formula, symmetry, functional, result
Ti2MnFeRu4 intermetallic, I4/mmm, HSE06, unit cell volume (Z = 2) 221.4 Å³
Cd7STe6, R3m, PET-OMAD-S (machine-learned potential), unit cell volume (hexagonal axes) 1377 Å³; number of atoms in the cell 42
vanadium indium oxide (VInO2), R-3m, MACE-MPA-0 (machine-learned potential), unit cell volume (hexagonal axes) 164.7 Å³; number of formula units Z 3
HfWO4, Pc, PBE, unit cell volume (Z = 2) 134.5 Å³
Na2SiH6, P-3m1, r2SCAN, unit cell volume (9 atoms) 84.60 Å³; volume per atom 9.400 Å³
molybdenum germanide (Mo5Ge3), I4/mcm, HSE06, unit cell volume (Z = 4) 474.0 Å³
MnAu7 intermetallic, I4/mmm, PBEsol, unit cell volume (16 atoms) 268.3 Å³; volume per atom 16.77 Å³
LuNi3Cu2 intermetallic, P6/mmm, HSE06, unit cell volume 81.62 Å³; number of formula units Z 1
Al2Sn2Se3S, Fmm2, PBEsol, unit cell volume 793.2 Å³; number of formula units Z 4; volume per atom 24.79 Å³
Cd2SSe, P3m1, PBE+D3(BJ), unit cell volume 106.7 Å³; number of atoms in the cell 4; volume per atom 26.66 Å³
Ti2Sb2O, I4/mmm, r2SCAN, unit cell volume (10 atoms) 212.4 Å³
Ta6CN5, Amm2, MACE-MPA-0 (machine-learned potential), unit cell volume 272.3 Å³; number of formula units Z 2; volume per atom 11.35 Å³
TaW3Mo2 intermetallic, Cmm2, r2SCAN, unit cell volume (12 atoms) 193.1 Å³; volume per atom 16.09 Å³
bismuth nickel sulfide (Bi2NiS5), P-1, r2SCAN+rVV10, unit cell volume (Z = 10) 1802 Å³; volume per atom 22.52 Å³
cesium thulium mercury sulfide (CsTmHgS3), Cmcm, r2SCAN+rVV10, unit cell volume (24 atoms) 659.5 Å³; volume per atom 27.48 Å³
B2 MnAu, Pm-3m, SevenNet-0 (machine-learned potential), unit cell volume 33.65 Å³; number of atoms in the cell 2